DFT results

compound, space group, system, theory, result
Zn2Sc2O5, R3m, at 300 K, r2SCAN meta-GGA, frequency below which phonons contribute 50% of κ_L in 100 nm grains 110 cm-1; frequency below which phonons contribute 90% of κ_L in 100 nm grains 255 cm-1
AsBa2SbZn, "P2_1/m, monoclinic", absolute temperature 300 K, r²SCAN+rVV10, frequency below which phonons contribute 50% of κ_L in 100 nm grains 44 cm-1; frequency below which phonons contribute 90% of κ_L in 100 nm grains 95 cm-1
NaO2Pr, "I4_1/amd, tetragonal", absolute temperature 600 K, r2SCAN meta-GGA, frequency below which phonons contribute 50% of κ_L in 100 nm grains 77 cm-1; frequency below which phonons contribute 90% of κ_L in 100 nm grains 293 cm-1
F2Mn3O4Si, "Pnma, orthorhombic", absolute temperature 600 K, r²SCAN+U, frequency below which phonons contribute 50% of κ_L in 100 nm grains 66 cm-1; frequency below which phonons contribute 90% of κ_L in 100 nm grains 240 cm-1
strontium phosphinate (Sr(H2PO2)2), "C2/c, monoclinic", absolute temperature 300 K, r²SCAN+rVV10, frequency below which phonons contribute 50% of κ_L in 100 nm grains 60 cm-1; frequency below which phonons contribute 90% of κ_L in 100 nm grains 146 cm-1
BiIn2Se4, "Imma, orthorhombic", absolute temperature 300 K, r²SCAN+rVV10, frequency below which phonons contribute 50% of κ_L in 100 nm grains 27 cm-1; frequency below which phonons contribute 90% of κ_L in 100 nm grains 106 cm-1
F5O2Sc3, "Pnma, orthorhombic", absolute temperature 600 K, r2SCAN meta-GGA, frequency below which phonons contribute 50% of κ_L in 100 nm grains 103 cm-1; frequency below which phonons contribute 90% of κ_L in 100 nm grains 316 cm-1
NbS2F2, P-1, at 300 K, r²SCAN+rVV10, frequency below which phonons contribute 50% of κ_L in 100 nm grains 75 cm-1; frequency below which phonons contribute 90% of κ_L in 100 nm grains 168 cm-1
Ga2STe2, "Cc, monoclinic", absolute temperature 600 K, r²SCAN+rVV10, frequency below which phonons contribute 50% of κ_L in 100 nm grains 38 cm-1; frequency below which phonons contribute 90% of κ_L in 100 nm grains 72 cm-1
cadmium diarsenide (CdAs2), "Pna2_1, orthorhombic", absolute temperature 600 K, r²SCAN+rVV10, frequency below which phonons contribute 50% of κ_L in 100 nm grains 34 cm-1; frequency below which phonons contribute 90% of κ_L in 100 nm grains 97 cm-1
As2HfMnO8, "I-4m2, tetragonal", absolute temperature 600 K, r²SCAN+U, frequency below which phonons contribute 50% of κ_L in 100 nm grains 82 cm-1; frequency below which phonons contribute 90% of κ_L in 100 nm grains 231 cm-1
PbZr3O4F6, Fm-3m, at 300 K, r2SCAN meta-GGA, frequency below which phonons contribute 50% of κ_L in 100 nm grains 117 cm-1; frequency below which phonons contribute 90% of κ_L in 100 nm grains 288 cm-1
F9Ir2Ni, "P321, trigonal", absolute temperature 300 K, r²SCAN+U, frequency below which phonons contribute 50% of κ_L in 100 nm grains 53 cm-1; frequency below which phonons contribute 90% of κ_L in 100 nm grains 126 cm-1
AlNaTe2, "I4/mcm, tetragonal", absolute temperature 300 K, r²SCAN+rVV10, frequency below which phonons contribute 50% of κ_L in 100 nm grains 63 cm-1; frequency below which phonons contribute 90% of κ_L in 100 nm grains 327 cm-1
CaGeO5Si, "C2/c, monoclinic", absolute temperature 600 K, r2SCAN meta-GGA, frequency below which phonons contribute 50% of κ_L in 100 nm grains 102 cm-1; frequency below which phonons contribute 90% of κ_L in 100 nm grains 371 cm-1
Be2CuGaSe4, "I-42m, tetragonal", absolute temperature 600 K, r2SCAN meta-GGA, frequency below which phonons contribute 50% of κ_L in 100 nm grains 64 cm-1; frequency below which phonons contribute 90% of κ_L in 100 nm grains 151 cm-1
BaLa2Se4, "Pnma, orthorhombic", absolute temperature 600 K, r²SCAN+rVV10, frequency below which phonons contribute 50% of κ_L in 100 nm grains 45 cm-1; frequency below which phonons contribute 90% of κ_L in 100 nm grains 104 cm-1
La2P4O13, C2/c, at 300 K, r2SCAN meta-GGA, frequency below which phonons contribute 50% of κ_L in 100 nm grains 51 cm-1
GdWO4Cl, C2/m, at 300 K, r2SCAN meta-GGA, frequency below which phonons contribute 50% of κ_L in 100 nm grains 44 cm-1; frequency below which phonons contribute 90% of κ_L in 100 nm grains 227 cm-1
CdDy2S4, "Fd-3m, cubic", absolute temperature 600 K, r²SCAN+rVV10, frequency below which phonons contribute 50% of κ_L in 100 nm grains 41 cm-1; frequency below which phonons contribute 90% of κ_L in 100 nm grains 115 cm-1
MoO5Y2, "Pnma, orthorhombic", absolute temperature 600 K, r²SCAN+U, frequency below which phonons contribute 50% of κ_L in 100 nm grains 92 cm-1; frequency below which phonons contribute 90% of κ_L in 100 nm grains 234 cm-1
F4PdSr, "I4/mcm, tetragonal", absolute temperature 600 K, r2SCAN meta-GGA, frequency below which phonons contribute 50% of κ_L in 100 nm grains 56 cm-1; frequency below which phonons contribute 90% of κ_L in 100 nm grains 142 cm-1
Al4B2CoO10, "P2_1/c, monoclinic", absolute temperature 600 K, r²SCAN+U, frequency below which phonons contribute 50% of κ_L in 100 nm grains 125 cm-1; frequency below which phonons contribute 90% of κ_L in 100 nm grains 427 cm-1
CdGaNO, "Pca2_1, orthorhombic", absolute temperature 600 K, r2SCAN meta-GGA, frequency below which phonons contribute 50% of κ_L in 100 nm grains 81 cm-1; frequency below which phonons contribute 90% of κ_L in 100 nm grains 208 cm-1